Simulation summary

formula & symmetry & case & method & unpaired electrons (charge +2) & unpaired electrons (charge +1) \\
\hline
SrRa$_{2}$Se$_{3}$ & P-3m1 & Sr interstitial & r2SCAN+rVV10 with HSE06 band edges & 0.00 & 1 \\